Boltzmann equation in r²SCAN+U run on Zn2Ni3O8 [C2/m, no. 12] finished: coherence fraction κ_C/κ_L at room temperature (r2SCAN+U, BTE) = 1.75 %, r2SCAN+U Boltzmann-transport phonon thermal conductivity anisotropy factor (highest/lowest direction) at room temperature = 1.75, lattice thermal conductivity along the least conductive direction at room temperature (BTE, r2SCAN+U) = 12.72 W/m-K, mean phonon Γ/ω at room temperature (r2SCAN+U BTE) = 1.10 %, directionally averaged κ_L at room temperature (BTE, r2SCAN+U) = 17.47 W/m-K
Boltzmann equation in r²SCAN+U run on Mn2FeTaO6 [R3] finished: coherence fraction κ_C/κ_L at room temperature (r2SCAN+U, BTE) = 7.50 %, mean relative phonon linewidth at room temperature (r2SCAN+U) = 2.8 %